VASP (PBE, half hole) gives the oxygen-bridged dimer of Si (left) and Si(NH) (right), each capped with fluorine, subjected to −1% strain a core-level shift (CLS) of N 1s of -1.26 eV and a ΔBE(Si 2p, left atom) of 1.99 eV.